First-principles data

rock-salt HfN in Fm-3m by DFT-LDA → cell volume (8 atoms) 89.17 Å³
MgAu2Al in P4/mmm by DFT (PBEsol) → cell volume (Z = 1) 65.91 Å³
Gd2EuF8 in C2/m, no. 12 by PBE+U → cell volume 315.7 Å³, number of formula units Z 2
HfZrBa2O6 in P4/mmm, no. 123 by SevenNet-l3i5 (machine-learned potential) → cell volume 151.3 Å³, number of atoms in the cell 10
Al20V2La in Fd-3m, no. 227 by rev-vdW-DF2 → cell volume 3091 Å³, number of formula units Z 8, volume per atom 16.80 Å³
RbOH in R3m, no. 160 by r²SCAN+rVV10 → cell volume (hexagonal axes, 9 atoms) 149.3 Å³, volume per atom 16.59 Å³
InSi18As6 in P-31m by r2SCAN meta-GGA → cell volume 573.0 Å³, number of formula units Z 1
Ni2Pd3Co2 in R3m, no. 160 by DFT (PBEsol) → cell volume (hexagonal axes, 21 atoms) 261.0 Å³
Ge2SbAlS5 in P3m1, no. 156 by rev-vdW-DF2 → cell volume (Z = 1) 184.6 Å³
Hg2SeTe in C2, no. 5 by r2SCAN meta-GGA → cell volume 1040 Å³, number of formula units Z 8
Ca8Bi5Te in I-4 by r²SCAN+rVV10 → cell volume 876.1 Å³, number of atoms in the cell 28, volume per atom 31.29 Å³
Y3Sn3Ge in Cmcm by r2SCAN meta-GGA → cell volume (28 atoms) 735.5 Å³, volume per atom 26.27 Å³
Ir2CaBa3O8 in P-3m1, no. 164 by r2SCAN meta-GGA → cell volume 232.8 Å³, number of formula units Z 1, volume per atom 16.63 Å³
CGeSi4 in Imm2, no. 44 by DFT (PBEsol) → cell volume 199.8 Å³, number of atoms in the cell 12
Ga2ZnPdLi2 in P-3m1, no. 164 by r2SCAN meta-GGA → cell volume (6 atoms) 83.70 Å³
CaSr5 in Amm2, no. 38 by r2SCAN meta-GGA → cell volume 648.5 Å³, number of atoms in the cell 12